1. YZnSbO (P4/nmm), at 600 K: r²SCAN phononic part of the thermal conductivity 1.4 W/mK, κ_L (isotopically pure) 1.4 W/mK, lattice thermal conductivity of a polycrystal with 100 nm grains 1.2 W/mK, lattice thermal diffusivity α_L 0.69 mm²/s, volumetric heat capacity at constant volume 2.07 MJ/(m³ K), heat-capacity-weighted anharmonic linewidth-to-frequency ratio in percent 7.7
2. CaAlF5 (P21/c), at 300 K: r²SCAN lattice thermal conductivity along the a axis 2.2 W/mK, κ_L,b 2.4 W/mK, c-axis lattice thermal conductivity 3.6 W/mK
3. zinc indium tin arsenide (ZnIn2SnAs4) (I-42m), T = 600 K: r²SCAN+rVV10 lattice thermal conductivity along the a axis 7.2 W/mK, κ_L,b 7.2 W/mK, c-axis lattice thermal conductivity 7.4 W/mK
4. antipolar orthorhombic ZrO2, T = 600 K: r²SCAN lattice thermal conductivity along the a axis 5.2 W/mK, κ_L,b 4.7 W/mK, c-axis lattice thermal conductivity 4.0 W/mK